r2SCAN+D4 run on tetraphosphorus pentasulfide (space group P21) finished: crystal density = 2.13 g/cm^3, decomposition energy (negative if stable) = 13 meV/atom [experimental value: density = 2.17 g/cm³ (α)]
r2SCAN+rVV10 run on KNa3H4 (space group R-3m) finished: net magnetic moment μ = 0.00 μ_B/atom
DFT (r2SCAN) run on Cs3PO3S (space group P213) finished: crystal density = 4.17 g/cm^3, decomposition energy (negative if stable) = 26 meV/atom, E_coh per atom = 4.19 eV/atom
DFT (r2SCAN) run on PbSrHfTiO6 (space group F-43m) finished: volume per atom = 13.0 A^3/atom